Crystal & Space group & Case & Method & Remark & Result & experimental value \\
\hline
VCuAl intermetallic & P4/nmm & - & DFT (r2SCAN) & - & stiffness coefficient c11 215 GPa; stiffness coefficient c12 138 GPa; stiffness coefficient c13 105 GPa; stiffness coefficient c33 243 GPa; stiffness coefficient c44 104 GPa; stiffness coefficient c66 122 GPa & - \\
LaNiGa6 intermetallic & P4/mmm & - & DFT (r2SCAN) & - & size of the Ni NMR quadrupolar coupling CQ 4.44 MHz; frequency of the uppermost Ni NQR line 2.22 MHz & - \\
SrYAu2Ge2 & P-3m1 & - & DFT (r2SCAN) & - & width of the photon-energy range with hyperbolic dispersion 0.05 eV; interband ε2 averaged over 800–2500 nm 28 & - \\
calcium cobalt oxide (CaCo5O10) & Cc & - & r2SCAN+U & - & largest site-resolved magnetic moment 1.03 μB; net magnetization 0.00 T; FM stabilisation energy against the most favourable competing order -17 meV per magnetic atom & - \\
tantalum rhodium silicide (Ta2RhSi2) & C2/m & - & DFT (r2SCAN) & - & ε″ (interband, 0.5 eV) 55; ε″ (interband, 0.75 eV) 41; ε″ (interband, 1 eV) 36; ε″ (interband, 1.25 eV) 34; ε″ (interband, 1.5 eV) 26; ε″ (interband, 2 eV) 22 & - \\
NaSrAs & P-62m & - & DFT (r2SCAN) & - & bulk modulus K 37 GPa & - \\
In2Al4P3As3 & P3m1 & on the lattice of Ga2Al4P3As3 & DFT-PBEsol & - & lowest q = 0 optical phonon frequency ν_opt (minus sign if imaginary) 32.77 cm^-1; mean high-frequency relative permittivity 9.411; isotropically averaged refractive index n(λ → ∞) 3.068; birefringence (ne − no) 0.113 & - \\
Cl4H2Mn & C2/m & - & r2SCAN+U+rVV10 & - & Néel point 6.2 K; TMF 16 K; ΘCW 12 K; total magnon bandwidth W_mag 3.4 meV; maximum magnon velocity 0.25 km/s; minimum magnon velocity v_min 0.13 km/s & - \\
Cu9Ag intermetallic & P4/mmm & - & DFT (r2SCAN) & - & rigidity modulus 51.4 GPa; modulus of elasticity 139 GPa; Poisson's ratio σ 0.35; mass density 9.36 g/cm³; bulk modulus (K) 154 GPa; universal elastic anisotropy (AU) 1.7 & - \\
lithium plutonium sulfide (Li3PuS3) & R-3 & - & DFT (r2SCAN) & - & distance to the convex hull 25 meV per atom; cohesive energy per atom 4.13 eV per atom; mass density 4.24 g/cm³; DFT+SOC formation energy -1.695 eV per atom & - \\
STeTi6 & Amm2 & superlattice with a 1 + 1 repeat & DFT (LDA) & - & N(E) within ~0.4 eV of EF 0.965 states/eV per atom & - \\
InGaP2 & Pmc21 & - & DFT (r2SCAN) & - & average volume per atom 22.9 A^3/atom & - \\
a-BaTiO3 on 4H-SiC & - & - & r2SCAN with hybrid band edges & a learned potential made the glass & hole barrier height 2.36 eV & - \\
hafnium selenide (Hf2Se3) & C2/c & - & DFT (r2SCAN) & - & unscreened free-carrier plasma energy ħω_p 4.31 eV; minimum Drude plasma frequency over polarization directions 2.64 eV; lowest plasmon frequency 19.92 eV; plasmonic FOM (−Re ε/Im ε) at 633 nm 0.30; solar absorptance at zero transmittance 51 %; fraction of daylight transmitted by a 10-nm-thick film 66 % & - \\
S4SeZn5 & I-4m2 & conduction electrons & r2SCAN with spin–orbit coupling & - & absolute Seebeck coefficient S(T = 300 K) at doping level N = 1e+18 cm⁻³ -278 μV K⁻¹; absolute Seebeck coefficient S(T = 300 K) at doping level N = 1e+19 cm⁻³ -110 μV K⁻¹; absolute Seebeck coefficient S(T = 300 K) at doping level N = 1e+20 cm⁻³ -29 μV K⁻¹ & - \\
Zn4P6N12Se & I-43m & (211) surface, ending in half a plane of N over N & DFT (r2SCAN) & - & E_vac − EF 6.03 eV & - \\
Sr2Pd3In5 & Cmc21 & - & DFT (r2SCAN) & - & Sr 4d partial density of states at the Fermi level per eV per Sr atom 0.43; Pd 4d partial density of states at the Fermi level per eV per Pd atom 0.21; In 5s partial density of states at the Fermi level per eV per In atom 0.070; In 5p partial density of states at the Fermi level per eV per In atom 0.53 & - \\
a-Si0.95Ca0.05O1.95 & - & - & r2SCAN+rVV10 & a learned potential made the glass; this method failed its lab check; its conductivities tend to be low & κ at 300 K in the Allen-Feldman model 0.963 W/(m·K); thermal diffusivity α at 300 K 0.562 mm²/s & - \\
bismuth aluminum bromide (BiAlBr6) & P-1 & conduction electrons & r2SCAN with spin–orbit coupling & - & absolute Seebeck coefficient S(T = 600 K) at doping level N = 1e+18 cm⁻³ -666 μV K⁻¹; absolute Seebeck coefficient S(T = 600 K) at doping level N = 1e+19 cm⁻³ -467 μV K⁻¹; absolute Seebeck coefficient S(T = 600 K) at doping level N = 1e+20 cm⁻³ -269 μV K⁻¹; absolute Seebeck coefficient S(T = 600 K) at doping level N = 1e+21 cm⁻³ -62 μV K⁻¹ & - \\
cadmium zinc hafnium nitride (CdZnHf2N4) & P3m1 & - & r2SCAN+rVV10 & - & theoretical energy band gap 1.90 eV & - \\
S3SbSc & P21/m & - & r2SCAN+rVV10 & - & mass density 3.76 g/cm³; E_hull (compound itself excluded from the hull) 48 meV per atom; cohesive energy per atom 4.47 eV per atom & - \\
BiCGeSc4 & P21/m & neutral Ge self-interstitial (Ge_{i}), 28 atoms per supercell & HISS & - & N(E) within ~0.4 eV of EF 0.323 states/eV per atom & - \\
scandium cobalt arsenide (ScCoAs) & P-62m & - & DFT (r2SCAN) & - & Vzz(Sc) 0.41 ×10²¹ V/m²; EFG asymmetry parameter η at the Sc site 0.23; size of the Sc NMR quadrupolar coupling CQ 2.17 MHz; frequency of the uppermost Sc NQR line 0.463 MHz; Vzz(Co) -0.16 ×10²¹ V/m²; EFG asymmetry parameter η at the Co site 0.12 & - \\
hexagonal GeSb4Te7 & - & - & HSE06+D3 & - & theoretical smallest direct band-gap energy Eg,dir 0.12 eV; mass density 6.84 g/cm³; E_hull (compound itself excluded from the hull) 0 meV per atom & density 6.503 g/cm³ (trigonal, calculated from lattice parameters) \\